Within r²SCAN+rVV10, AuSn2Te (R-3m) is found to have a volume of the unit cell (hexagonal axes) of 313.9 Å³ and a number of atoms in the cell of 12. C2 Hf3 (R3̄m) was studied in PET-OMAD-S (machine-learned potential), where its unit cell volume (hexagonal axes, 15 atoms) equals 219.8 Å³. Within PBE+U, Cs2Cr2P2O7 (Imm2) is found to have a cell volume V of 534.6 Å³ and a number of atoms in the cell of 26. Within LDA, Hf1 N2 Zr1 (P6̄m2) is found to have a volume of the conventional unit cell of 45.41 Å³, a number of atoms in the cell of 4 and a volume per atom of 11.35 Å³. CsLiZrBr4Cl2 (C2) was studied in rev-vdW-DF2, where its unit cell volume equals 637.0 Å³, its number of formula units Z equals 2 and its volume per atom equals 35.39 Å³. Within PBE+D3(BJ), Al4Se3S (P3m1) (remark: doubtful) is found to have a cell volume of 189.6 Å³, a number of atoms in the cell of 8 and a volume per atom of 23.70 Å³. C3 N1 Ti4 (R3̄m) was studied in PBEsol, where its cell volume (hexagonal axes, 24 atoms) equals 234.2 Å³. Au1 Cu1 Sn1 (Imm2) was studied in r²SCAN+SOC, where its volume of the unit cell (6 atoms) equals 115.6 Å³. MnMoF6 (R-3) was studied in r2SCAN, where its unit cell volume (hexagonal axes, Z = 3) equals 337.2 Å³ and its volume per atom equals 14.05 Å³. Al1 La1 Pd1 (C2/m) was studied in r2SCAN, where its volume of the unit cell equals 279.0 Å³ and its number of formula units Z equals 4. Within HSE06, Al1 Dy1 O3 (Pnma) is found to have a cell volume (20 atoms) of 202.4 Å³. B1 N1 (F4̄3m) was studied in LDA, where its cell volume equals 45.84 Å³ and its number of formula units Z equals 4. Within r2SCAN, Ca2Nb2O7 (Cmc21) is found to have a unit cell volume of 572.0 Å³ and a number of atoms in the cell of 44. UO2(OH)2·H2O (Ama2) was studied in r²SCAN+rVV10, where its volume of the conventional unit cell equals 518.0 Å³ and its number of atoms in the cell equals 40. Within vdW-DF2, As3 Sb1 Se2 Y6 (C2) is found to have a unit-cell volume of 653.5 Å³, a number of atoms in the cell of 24 and a volume per atom of 27.23 Å³. Ba2Sr(PO4)2 (R3m) was studied in r²SCAN+rVV10, where its unit cell volume (hexagonal axes) equals 541.3 Å³ and its number of formula units Z equals 3.